Computed values

DFT (PBEsol) predicts that TiNb2C2 (P4/mbm) has a unit-cell volume (10 atoms) of 113.0 Å³. PET-OMat-S (machine-learned potential) predicts that Zr3Ti5N4 (Imm2) has a volume of the unit cell of 332.6 Å³ and a number of formula units Z of 2.